Computed values

At the Boltzmann equation in r2SCAN+rVV10 level, BiSb$_{3}$Te$_{3}$ [R$\bar{3}$m, rhombohedral] shows a wave-like tunneling fraction of the lattice thermal conductivity at 300 K from the Boltzmann transport equation with r2SCAN of 13.55 % and a mean relative phonon linewidth at 300 K (BTE, r2SCAN) of 2.09 %.

At the Boltzmann equation in r2SCAN level, scheelite-type NaTcO4 [I41/a] shows a wave-like tunneling fraction of the lattice thermal conductivity at 300 K from the Boltzmann transport equation with r2SCAN of 28.31 %, a κ$_{L}$,max/κ$_{L}$,min at 300 K (r2SCAN, BTE) of 1.13, a smallest principal value of the lattice thermal conductivity tensor at 300 K from the Boltzmann transport equation with r²SCAN of 0.81 W m⁻¹ K⁻¹, a mean relative phonon linewidth at 300 K (BTE, r2SCAN) of 6.71 % and a r²SCAN-calculated mean κ$_{ph}$ at 300 K of 0.883 W m⁻¹ K⁻¹.

According to Boltzmann equation in r2SCAN+rVV10, Er$_{2}$HfS$_{5}$ [C2/m, monoclinic] has a wave-like tunneling fraction of the lattice thermal conductivity at 300 K from the Boltzmann transport equation with r2SCAN of 6.00 %, a κ$_{L}$,max/κ$_{L}$,min (r2SCAN+vdW, 300 K) of 2.3, a lattice thermal conductivity along the least conductive direction at 300 K (dispersion-corrected r2SCAN) of 2.01 W m⁻¹ K⁻¹, a mean relative phonon linewidth at 300 K (dispersion-corrected r2SCAN) of 2.0 % and an isotropic average of the lattice thermal conductivity tensor at 300 K (Boltzmann transport, r2SCAN meta-GGA) of 3.22 W m⁻¹ K⁻¹.

According to Boltzmann equation in r2SCAN, Zn$_{3}$InAlO$_{6}$ [R3m, rhombohedral] has a wave-like tunneling fraction of the lattice thermal conductivity at 300 K from the Boltzmann transport equation with r2SCAN of 0.87 %, a κ$_{L}$,max/κ$_{L}$,min at 300 K (r2SCAN, BTE) of 2.03, a smallest principal value of the lattice thermal conductivity tensor at 300 K from the Boltzmann transport equation with r²SCAN of 15.18 W m⁻¹ K⁻¹, a mean relative phonon linewidth at 300 K (BTE, r2SCAN) of 1.02 % and a r²SCAN-calculated mean κ$_{ph}$ at 300 K of 25.6 W m⁻¹ K⁻¹.

At the Boltzmann equation in r2SCAN level, AlThSbO$_{6}$ [P312, trigonal] shows a wave-like tunneling fraction of the lattice thermal conductivity at 300 K from the Boltzmann transport equation with r2SCAN of 1.61 %, a κ$_{L}$,max/κ$_{L}$,min at 300 K (r2SCAN, BTE) of 1.01, a smallest principal value of the lattice thermal conductivity tensor at 300 K from the Boltzmann transport equation with r²SCAN of 11.32 W m⁻¹ K⁻¹, a mean relative phonon linewidth at 300 K (BTE, r2SCAN) of 1.05 % and an isotropic average of the lattice thermal conductivity tensor at 300 K (Boltzmann transport, r2SCAN meta-GGA) of 11.37 W m⁻¹ K⁻¹.

According to Boltzmann equation in r2SCAN, ordered ZnGe$_{0.5}$Si$_{0.5}$P$_{2}$ [I$\bar{4}$, tetragonal] has a wave-like tunneling fraction of the lattice thermal conductivity at 300 K from the Boltzmann transport equation with r2SCAN of 0.30 %, a κ$_{L}$,max/κ$_{L}$,min at 300 K (r2SCAN, BTE) of 1.07, a smallest principal value of the lattice thermal conductivity tensor at 300 K from the Boltzmann transport equation with r²SCAN of 29.53 W m⁻¹ K⁻¹, a mean relative phonon linewidth at 300 K (BTE, r2SCAN) of 0.75 %, an isotropic average of the lattice thermal conductivity tensor at 300 K (Boltzmann transport, r2SCAN meta-GGA) of 30.81 W m⁻¹ K⁻¹ and an isotropically averaged lattice contribution to the thermal conductivity for a crystallite size of 20 nm at 300 K (DFT, r2SCAN) of 3.3 W m⁻¹ K⁻¹.

According to Boltzmann equation in r2SCAN+rVV10, CuCd$_{2}$AlSe$_{2}$S$_{2}$ [Cm, monoclinic] has a wave-like tunneling fraction of the lattice thermal conductivity at 300 K from the Boltzmann transport equation with r2SCAN of 3.32 %, a κ$_{L}$,max/κ$_{L}$,min at 300 K (r2SCAN, BTE) of 3.37, a smallest principal value of the lattice thermal conductivity tensor at 300 K from the Boltzmann transport equation with r²SCAN of 1.08 W m⁻¹ K⁻¹, a mean relative phonon linewidth at 300 K (BTE, r2SCAN) of 2.49 % and an isotropic average of the lattice thermal conductivity tensor at 300 K (Boltzmann transport, r2SCAN meta-GGA) of 2.22 W m⁻¹ K⁻¹.

At the Boltzmann equation in r2SCAN+rVV10 level, RuMo$_{2}$Se$_{4}$ [P$\bar{1}$, triclinic] shows a wave-like tunneling fraction of the lattice thermal conductivity at 300 K from the Boltzmann transport equation with r2SCAN of 0.67 %, a κ$_{L}$,max/κ$_{L}$,min at 300 K (r2SCAN, BTE) of 1.24, a smallest principal value of the lattice thermal conductivity tensor at 300 K from the Boltzmann transport equation with r²SCAN of 8.96 W m⁻¹ K⁻¹, a mean relative phonon linewidth at 300 K (BTE, r2SCAN) of 0.48 %, an isotropic average of the lattice thermal conductivity tensor at 300 K (Boltzmann transport, r2SCAN meta-GGA) of 10.12 W m⁻¹ K⁻¹ and a r²SCAN+rVV10 κ$_{l}$,avg at T = 300 K and grain size d = 50 nm of 3 W m⁻¹ K⁻¹.

At the Boltzmann equation in r2SCAN level, KY(SeO$_{3}$)$_{2}$ [Pnma, orthorhombic] shows a wave-like tunneling fraction of the lattice thermal conductivity at 300 K from the Boltzmann transport equation with r2SCAN of 38.35 %, a κ$_{L}$,max/κ$_{L}$,min at 300 K (r2SCAN, BTE) of 2.21, a smallest principal value of the lattice thermal conductivity tensor at 300 K calculated with the r²SCAN functional of 0.75 W m⁻¹ K⁻¹, a mean relative phonon linewidth at 300 K (BTE, r2SCAN) of 5.45 % and an isotropic average of the lattice thermal conductivity tensor at 300 K (Boltzmann transport, r2SCAN meta-GGA) of 1.09 W m⁻¹ K⁻¹.

According to Boltzmann equation in r2SCAN+rVV10, ordered Mg$_{0.5}$Hg$_{0.25}$Zn$_{0.25}$S [I$\bar{4}$2m, tetragonal] has a wave-like tunneling fraction of the lattice thermal conductivity at 300 K from the Boltzmann transport equation with r2SCAN of 4.00 %, a κ$_{L}$,max/κ$_{L}$,min at 300 K (r2SCAN, BTE) of 1.49, a smallest principal value of the lattice thermal conductivity tensor at 300 K from the Boltzmann transport equation with r²SCAN of 2.81 W m⁻¹ K⁻¹, a mean relative phonon linewidth at 300 K (BTE, r2SCAN) of 2.00 % and a r²SCAN+rVV10 κ$_{l}$,avg at T = 300 K of 3.74 W m⁻¹ K⁻¹.

According to Boltzmann equation in r2SCAN, zincblende GaP has a wave-like tunneling fraction of the lattice thermal conductivity at 300 K from the Boltzmann transport equation with r2SCAN of 0.40 %, a κ$_{L}$,max/κ$_{L}$,min at 300 K (r2SCAN, BTE) of 1.00, a smallest principal value of the lattice thermal conductivity tensor at 300 K from the Boltzmann transport equation with r²SCAN of 101.94 W m⁻¹ K⁻¹, a mean relative phonon linewidth at 300 K (BTE, r2SCAN) of 0.59 %, an isotropic average of the lattice thermal conductivity tensor at 300 K (Boltzmann transport, r2SCAN meta-GGA) of 101.94 W m⁻¹ K⁻¹ and an isotropically averaged lattice contribution to the thermal conductivity for a crystallite size of 20 nm at 300 K (DFT, r2SCAN) of 8.08 W m⁻¹ K⁻¹. Experimentally, GaP (F-43m) has a thermal conductivity of 0.8 W/(cm K).

According to Boltzmann equation in r2SCAN, ordered Sc$_{0.25}$Ga$_{0.75}$N [Cm, monoclinic] has a wave-like tunneling fraction of the lattice thermal conductivity at 300 K from the Boltzmann transport equation with r2SCAN of 0.00 %, a κ$_{L}$,max/κ$_{L}$,min at 300 K (r2SCAN, BTE) of 1.50, a smallest principal value of the lattice thermal conductivity tensor at 300 K calculated with the r²SCAN functional of 54.4 W m⁻¹ K⁻¹, a mean relative phonon linewidth at 300 K (BTE, r2SCAN) of 0.40 % and an isotropic average of the lattice thermal conductivity tensor at 300 K (Boltzmann transport, r2SCAN meta-GGA) of 65.81 W m⁻¹ K⁻¹.